First-principles data

FLaO<sub>3</sub>Se in P-1 | TM (remark: doubtful: it includes the strain energy of another functional's geometry) | formation enthalpy: -2.42 eV per atom
Li<sub>4</sub>CoMn<sub>3</sub>O<sub>8</sub> (lithium cobalt manganese oxide) in C2/m | r²SCAN+U | minimum Mn–O interatomic distance: 1.92 Å | minimum Li–O interatomic distance: 2.02 Å | minimum Co–O interatomic distance: 2.04 Å
intermetallic YCu<sub>3</sub>Ga<sub>2</sub> in P6<sub>3</sub>/mmc | r²SCAN | yttrium electric field gradient (V<sub>zz</sub>): -2.79 ×10²¹ V/m² | η<sub>Q</sub>(Y): 0.00 | gallium electric field gradient (V<sub>zz</sub>): 2.20 ×10²¹ V/m² | η<sub>Q</sub>(Ga): 0.00 | magnitude of e²qQ/h at the Ga site: 9.08 MHz | max. NQR freq. (Ga): 4.54 MHz
Sr4BiI5 in C2/m, Sr vacancy, site 4i at 0.17 0 0.11 | r²SCAN+rVV10 with HSE06 band edges (remark: further charges may be stable) | spectral width of the emission at room temperature (e⁻ capture, initial q = -1): 0.33 eV
intermetallic ScPd<sub>2</sub> in C2/m | r²SCAN | C<sub>44</sub>: 69.7 GPa | C<sub>55</sub>: 49.5 GPa | C<sub>66</sub>: 68.5 GPa | C<sub>15</sub>: 17.3 GPa | C<sub>25</sub>: -6.4 GPa | C<sub>35</sub>: -20.9 GPa
Mg2ScTi2VN6 in P3m1, double counting: following, bands: pbesol, kelvin: 600 | PBEsol+DMFT at 600 K | magnetic-ion contribution to the states at the poorer edge of the DMFT gap (0 if there is no gap or a wide band sets it): 0.00 %
B<sub>10</sub>Ba<sub>4</sub>BrF<sub>2</sub>NaO<sub>18</sub> in P2<sub>1</sub>/c | HSE | calculated energy gap: 6.28 eV
Ca2MgZn2 in C2/c | r²SCAN | imaginary part of the interband dielectric function at 3 eV: 2.7 | imaginary part of the interband dielectric function at 5 eV: 3.8
ordered CuIn<sub>1.5</sub>Ga<sub>4.5</sub> in Immm | r²SCAN | average QTAIM charge of Cu: -0.20 e | average QTAIM charge of In: 0.33 e | average QTAIM charge of Ga: -0.06 e
YTi<sub>2</sub>Ge<sub>2</sub> (yttrium titanium germanide) in I4/mmm | r²SCAN | average interband dielectric loss factor ε″ over the 800–2500 nm band: 20
Ra<sub>2</sub>NiSb<sub>2</sub> (radium nickel antimonide) in C2/m | r²SCAN+rVV10 | mean Bader atomic volume of radium: 33.9 Å^3 | mean Bader atomic volume of nickel: 21.1 Å^3 | mean Bader atomic volume of antimony: 41.4 Å^3
Ba2CaIrO6 in Fm-3m | r²SCAN+SOC | magnetocrystalline anisotropy coefficient: 1.96 MJ/m³ | MAE: 1.8 meV per magnetic atom